With r²SCAN, we obtain for Cs3NaBe2F8 (P-3m1) a principal EFG component V_zz at the Na site of 0.27 ×10²¹ V/m², an asymmetry parameter of the electric field gradient at Na of 0.00, a Na NQCC (absolute value) of 0.691 MHz, a highest ν_NQR(Na) of 0.346 MHz, a principal EFG component V_zz at the Be site of -0.147 ×10²¹ V/m² and an asymmetry parameter of the electric field gradient at Be of 0.00. Calculations on Hf2FeCoRh2Al2 (P-4m2) with r²SCAN yield a shear modulus of elasticity of 105 GPa, a tensile modulus of 266 GPa, a Poisson coefficient of 0.27, a D_calc of 10.5 g/cm^3, an incompressibility K of 191 GPa and a universal anisotropy index A^U of 0.04. Calculations on In1 K3 Np2 O9 (P-3m1, no. 164) with r²SCAN yield a heat of formation of -2.6 eV/atom. With r²SCAN, we obtain for Mn5 Ru1 (Cmmm, no. 65) a plasma frequency of 2.81 eV, a v_F,rms of 2.81 ×10⁵ m/s, a figure of merit ρ_0λ of 18.9 ×10⁻¹⁶ Ω m², a lowest Drude plasma frequency of 1.89 eV, a max. plasma freq. of 3.27 eV and a ρλ along the most favorable axis of 14.1 ×10⁻¹⁶ Ω m². With r2SCAN+rVV10, we obtain for ordered In0.25Al0.75As (Pmn2_1, no. 31) a lattice thermal conductivity along the most conductive direction at 300 K (BTE, r2SCAN) of 25.51 W/m·K. Calculations on Cu1 Fe2 Rh3 S8 (R3m, no. 160) (at 300 K) with r²SCAN yield an upper cut-off frequency enclosing 50% of the integrated spectral thermal conductivity κ(ω) of 49 cm⁻¹ and an upper cut-off frequency enclosing 90% of the integrated spectral thermal conductivity κ(ω) of 99 cm⁻¹. Calculations on C1 Se1 Ti1 Zr1 (P-6m2, no. 187) with r²SCAN yield a Ti NQCC (absolute value) of 4.28 MHz, a highest ν_NQR(Ti) of 0.917 MHz, a principal EFG component V_zz at the C site of 0.35 ×10²¹ V/m² and an asymmetry parameter of the electric field gradient at C of 0.00. With r²SCAN, we obtain for Mn2 O6 Ti1 (Pc, no. 7) a B_0 of 238 GPa. With dielectric-dependent PBE0, we obtain for a-Hf0.9P0.1O2.05 deposited on SiGe3 (remark: a learned potential made the glass; this method failed its lab check) a computed dielectric film band gap (E_g) of 6.398 eV. Calculations on Ge1 I2 (P6_3mc, no. 186) with r2SCAN+rVV10 yield an average on-site harmonic force constant for germanium of 48 N/m and an average on-site harmonic force constant for iodine of 47 N/m. Calculations on Nb2IrGa (Pmmm) with r²SCAN (remark: metallic, and in good metals electrons carry most of the heat) yield a Pugh's ductility index (B/G) of 2.39, a longitudinal elastic wave velocity (v_l) of 5.33 km/s, a transverse elastic wave velocity v_t of 2.76 km/s, a mean sound velocity v_m of 3.09 km/s, a Θ_D of 366 K and an amorphous limit of the lattice thermal conductivity of 0.95 W/m·K. Calculations on Ge2 La3 Zn4 (C2/m, no. 12) with r²SCAN yield a colour parameter L* of 76, an a* of -1, a b* coordinate in CIELAB colour space of 6 and a C* of 6. Calculations on ordered InAs0.25P0.75 (Amm2, no. 38) with r2SCAN+rVV10 yield an rms displacement u_rms of In along [100] at T = 298 K of 0.103 angstrom, a √⟨u_b²⟩ of In at 298 K of 0.105 angstrom, a root-mean-square displacement of indium along the c axis at 298 K of 0.104 angstrom, an rms displacement u_rms of As along [100] at T = 298 K of 0.100 angstrom, a √⟨u_b²⟩ of As at 298 K of 0.099 angstrom and a root-mean-square displacement of arsenic along the c axis at 298 K of 0.098 angstrom. Calculations on Be17 W2 (R-3m, no. 166) with r²SCAN yield a minimum Be–Be interatomic distance of 2.07 angstrom and a d_NN(W–Be) of 2.53 angstrom. With r²SCAN, we obtain for A15 Mo3Ge a lattice parameter a of 4.938 angstrom, a D_calc of 9.940 g/cm^3, an average nearest-neighbor distance of 2.542 angstrom and a mean Ge–neighbor distance (12 nearest neighbors) of 2.761 angstrom. As measured, it has a = 4.932 Å (β-W type) and a density of 9.7 g/cm³ (cubic). With PET-OMat-S (machine-learned potential), we obtain for Pt3Te2 (R32) a lowest zone-centre optic mode frequency (negative when imaginary) of 82.76 cm⁻¹. Calculations on Hf3In on amorphous Al2O3 with r2SCAN with HSE06 band edges (remark: a learned potential made the glass; doubtful) yield a Schottky barrier height for holes of 4.49 eV. With r2SCAN+rVV10, we obtain for K2 Np1 S6 Sc2 (C2/m, no. 12) a hole effective mass along the b axis of 3.6 m0 and a hole effective mass along the a axis of 7.6 m0. With DD-RSH-CAM, we obtain for a copper interstitial (Cu_{i}) in cristobalite-type BPO4 (remark: further charges may be stable) an E(2+/+) - E_VBM of 4.85 eV and an E_CBM - E(2+/+) of 7.57 eV. With HSE06, we obtain for Ir2CuZn5 (I4/mmm) a heat of formation of -0.2 eV/atom. With HSE06, we obtain for a phosphorus monovacancy (V_{P}) in As1 Mg1 P1 Si1 (I2_12_12_1, no. 24) (remark: further charges may be stable) an E(3+/+) - E_VBM of 0.28 eV, an E_CBM - E(3+/+) of 1.61 eV, an E(+/0) - E_VBM of 0.88 eV, an E_CBM - E(+/0) of 1.01 eV, an E(0/-) - E_VBM of 1.03 eV and an E_CBM - E(0/-) of 0.86 eV. With r²SCAN, we obtain for rhombohedral BiAlO3 (R3c) (at 300 K) a median free path ℓ of the phonons that carry heat of 40 nm, a median v_g (heat carriers) of 3.0 km/s and a median lifetime of heat-carrying phonons of 13 ps. Calculations on ordered Ga0.5Al0.5BN2 (R3m, no. 160) with PET-OMAD-S (machine-learned potential) yield a lowest zone-centre optic mode frequency (negative when imaginary) of 117.8 cm⁻¹, a lattice thermal conductivity at 300 K, averaged over x, y and z of 36.10 W/m·K, a lattice contribution to the thermal conductivity normal to the c axis at 300 K of 44.41 W/m·K and an average κ_L at 300 K (isotopically pure) of 37.57 W/m·K. With r²SCAN, we obtain for amorphous SiO2/largely crystalline HfO2 with an oxide layer of 75% Ge and 25% Be (remark: a learned potential made the glass) a threshold voltage shift of -0.013 V, an increase in total thickness (Δd) of 2.292 angstrom and a formation energy per cation from the crystalline oxide of 0.428 eV.